DFT results

- orthorhombic ordered Hf0.125Zr0.875 [Immm, no. 71]: DFT-r2SCAN unscreened Drude plasma energy 2.87 eV, lowest bare plasma energy over all polarisations 2.70 eV, ħω of the lowest plasmon 16.36 eV, plasmonic quality factor −ε1/ε2 at 633 nm 0.14, opaque-surface solar absorptance α_sol 38 %, light transmittance τv of a 10 nm layer 19 %
- tetragonal ordered LaMg0.5Zn1.5Ag2 [P-4m2, no. 115]: DFT-r2SCAN unscreened Drude plasma energy 4.96 eV, lowest bare plasma energy over all polarisations 4.71 eV, ħω of the lowest plasmon 10.24 eV, plasmonic quality factor −ε1/ε2 at 633 nm 0.91, opaque-surface solar absorptance α_sol 29 %, light transmittance τv of a 10 nm layer 39 %
- tetragonal Nb2Zr [I4/mmm, no. 139]: DFT-r2SCAN unscreened Drude plasma energy 5.56 eV, lowest bare plasma energy over all polarisations 4.52 eV, ħω of the lowest plasmon 9.82 eV, plasmonic quality factor −ε1/ε2 at 633 nm 0.34, opaque-surface solar absorptance α_sol 33 %, light transmittance τv of a 10 nm layer 22 %
- rhombohedral Al2Pt7CaSr2 [R-3m, no. 166]: DFT-r2SCAN unscreened Drude plasma energy 3.23 eV, lowest bare plasma energy over all polarisations 2.85 eV, plasmonic quality factor −ε1/ε2 at 633 nm 0.27, opaque-surface solar absorptance α_sol 38 %, light transmittance τv of a 10 nm layer 25 %, width of the hyperbolic frequency range 0.00 eV